compound	symmetry	theory	result
C₃GeSnZr₃	Amm2	HISS	unit cell volume (16 atoms) 299.0 Å³
Cu₃Mo₃Ru₂	Amm2	PET-MAD-S 1.6 (machine-learned potential)	unit cell volume 219.9 Å³; number of formula units Z 2; volume per atom 13.74 Å³